Computed values

At the r2SCAN level, Zr3NiPt2Zn3 (space group P-62m) shows a mean Bader effective charge QB of Zr of 1.71 e, a mean Bader effective charge QB of Ni of -0.89 e, a mean Bader effective charge QB of Pt of -1.94 e and a mean Bader effective charge QB of Zn of -0.13 e.
According to PBEsol, BInN2 (space group I-42d, no. 122) has a lowest zone-center optical phonon frequency (negative if imaginary) of 179.9 cm^-1, an average electronic part of the relative permittivity of 7.040 and a mean long-wavelength refractive index of 2.653.
According to r2SCAN, strontium yttrium tantalate (110) (space group I4/m, no. 87) (outermost layer O, subsurface 2 Sr, from the bulk band edges) has a surface electron affinity of 0.37 eV.
At the PBEsol level, ordered In0.2Ga0.2Al0.6N (space group R3m, no. 160) (remark: doubtful) shows a static dielectric constant of 9.8.
At the SevenNet-0 (machine-learned potential) level, Al8N2AsP3Sb2 (space group C2) shows a bulk modulus B0 of 82 GPa.
At the HSE06 level, Rb2CuV2O4(PO4)2 (space group P21/c) shows a theoretical E_gap of 4.15 eV.
According to r2SCAN, AlAu2Cu3 (space group Cmmm, no. 65) has a real relative permittivity (n² − k²) at 633 nm of -15 and an optical dielectric constant (imaginary part, 633 nm) of 6.2.
At the r2SCAN level, CuHfRhSc (space group F-43m, no. 216) shows a density of electronic states at εF of 0.64 per eV per atom.